{"formula": "Pt18Te17", "sg": "Cm", "xc": "r2SCAN+rVV10", "unit cell volume [Å³]": 1637, "number of formula units Z": 2}
{"formula": "Zr5Ge3", "sg": "P63/mcm", "xc": "PET-MAD (a learned potential that was trained on r2SCAN), at its own relaxed structure and not DFT's", "unit cell volume (16 atoms) [Å³]": 318.7}